DFT results

Crystal	Space group	Theory	Result
SnMgO2	Cm	SevenNet-0+D3(BJ) (machine-learned potential)	unit cell volume 408.9 Å³; number of formula units Z 6
Tb2CdGe2	P4/mbm	r²SCAN	unit cell volume 224.0 Å³; number of atoms in the cell 10; volume per atom 22.40 Å³
Hf₂NaN₃	P-3m1, no. 164	GGA-PBEsol	conventional cell volume 75.09 Å³; number of formula units Z 1
Ti4N5	C2/m	r²SCAN	volume of the conventional unit cell (18 atoms) 185.9 Å³
Li₅PSe₄Cl₂	Amm2, no. 38	rev-vdW-DF2	unit cell volume 491.5 Å³; number of atoms in the cell 24
Sn₁₆In₃₁CoSe₁₆	P2, no. 3	r2SCAN+rVV10	unit cell volume (Z = 1) 2055 Å³
Ga₂AuAgSe₈	P-1, no. 2	r²SCAN	volume of the conventional unit cell 270.4 Å³; number of formula units Z 1
B2 ZnAu	Pm-3m, no. 221	revPBE	cell volume (2 atoms) 32.82 Å³; volume per atom 16.41 Å³
Cu₂SbPS₈	C2, no. 5	LDA	unit cell volume 516.9 Å³; number of formula units Z 2
MoHfP₂	Imm2, no. 44	PET-OMat-S (machine-learned potential)	cell volume V (8 atoms) 129.2 Å³; volume per atom 16.15 Å³
ordered Ga₀.₅Al₀.₅Sb₀.₅As₀.₅	R3m, no. 160	r²SCAN	conventional cell volume (hexagonal axes) 310.1 Å³; number of atoms in the cell 12
Sn₄In₂Ir₄Ca	I-42m, no. 121	r²SCAN	conventional cell volume (Z = 2) 473.0 Å³
GaTl₂F₅	Cmcm, no. 63	r²SCAN	cell volume V (32 atoms) 604.2 Å³; volume per atom 18.88 Å³
Mn₂NbZr	P4/mmm, no. 123	r²SCAN	volume of the unit cell 69.48 Å³; number of formula units Z 1; volume per atom 17.37 Å³
TiCa₃BaAs₄	P-43n, no. 218	r²SCAN	unit cell volume 2030 Å³; number of formula units Z 8
Ni₄La₅P₅	R-3m, no. 166	GGA-PBE	unit cell volume (hexagonal axes, 42 atoms) 855.5 Å³
antifluorite K2ReBr6	Fm-3m	r2SCAN+rVV10	unit cell volume 1094 Å³; number of atoms in the cell 36; volume per atom 30.40 Å³
Sn₃Ge₄	C2/m, no. 12	r²SCAN	volume of the unit cell 780.8 Å³; number of atoms in the cell 28
PbIn₂CdO₆	R3, no. 146	MACE-MPA-0 (machine-learned potential)	unit cell volume (hexagonal axes, 30 atoms) 415.0 Å³
Ir₅CrMg₂B₂	P4/mbm, no. 127	r²SCAN	volume of the unit cell (Z = 2) 258.6 Å³
AsTe	Fm-3m, no. 225	LDA	volume of the unit cell (8 atoms) 197.6 Å³; volume per atom 24.70 Å³
AuFeMnC	P2/m, no. 10	PET-OMat-S (machine-learned potential)	cell volume V 94.28 Å³; number of formula units Z 2; volume per atom 11.78 Å³
Hf5ZrN6	P-62m	GGA-PBE	unit cell volume (12 atoms) 142.1 Å³
Pt₃Rh	Pm-3m, no. 221	r2SCAN+rVV10	conventional cell volume (4 atoms) 58.91 Å³